1. lithium stannate (Li$_2$SnO$_3$) [Cmmm, #65], +2.4% uniaxial strain along [100]: hybrid DFT (HSE06) longest O–X distance (X = first-shell neighbor) 2.126 angstrom, average transverse strain -0.690 %
2. selenium oxydifluoride (SeOF$_2$) [P1, #1], at 3 GPa: rVV10 longest O–X distance (X = first-shell neighbor) 1.619 angstrom, volumetric change -14.75 %
3. PbHfO3 [Ima2]: hybrid DFT (HSE06) longest O–X distance (X = first-shell neighbor) 2.516 angstrom